Task: estimate the TASK result for ordered Cd0.2Zn0.8Te [R-3m].
Answer: theoretical band gap E_g 0.00 eV

Task: estimate the r2SCAN result for KDyGe2O6 [C2/c].
Answer: average electron effective mass 0.47 m_e